Computed values

YNi₂Zn₉ in I4₁/amd; DFT (r2SCAN) (remark: metallic, and in good metals electrons carry most of the heat); bulk over shear modulus 2.72; longitudinal sound speed 4.65 km/s; transverse sound speed 2.31 km/s; mean sound speed 2.59 km/s; Debye temperature 317 K; minimum lattice thermal conductivity 0.87 W/(m K)